First-principles data

Crystal & Symmetry & System & Functional & Result \\
\hline
Mg3PN & P21/m & - & hybrid DFT (HSE06) & computed band-gap energy 2.34 eV \\
Ta10MoW & #12 & (001) in-plane biaxial strain of -0.75% & EAM (force field) & lowest q = 0 optical phonon frequency ν_opt (minus sign if imaginary) 71.36 cm-1 \\
CaLa2Au2 & P4/mbm & - & DFT (r2SCAN) & Fermi-level density of states 1.21 per eV per atom \\
Zr2Ni2InBi & #122 & - & DFT (r2SCAN) & hole Fröhlich coupling constant 0.229; hole-polaron binding energy Eb 6.9 meV; h⁺ polaron eff. mass 1.2 m_0; mean longitudinal optical phonon energy 30 meV \\